We ran r2SCAN+rVV10 on a-Ge42Te29Se29 (remark: a learned potential made the glass; this method failed its lab check; its conductivities tend to be low) and found that its Allen-Feldman thermal conductivity at 300 K is 0.157 W/(m K) and its thermal diffusivity at 300 K is 0.119 mm²/s.